Computed values

compound & space group & method & total magnetic moment per atom [μ_B/atom] \\
\hline
HfZr2Co2 & P4/mbm & r2SCAN meta-GGA & 0.00 \\
CaLaCrTiO6 & Pc & r2SCAN+U & 0.00 \\
cubic In$_{3}$VO$_{6}$ & #206 & HSE06 hybrid DFT & 0.00 \\
rhombohedral SrPbSn$_{2}$ & #166 & r2SCAN meta-GGA & 0.00 \\